Computed values

Hf3Pd2Zn (P4mm) by r2SCAN meta-GGA => energy above the convex hull 43 meV/atom, energy of cohesion 5.30 eV/atom, DOS at EF 0.54 per eV per atom, bare linear specific-heat coefficient γb 7.56 mJ/(mol K²), density ρ 12.54 g/cm³, SOC-corrected formation energy -0.507 eV/atom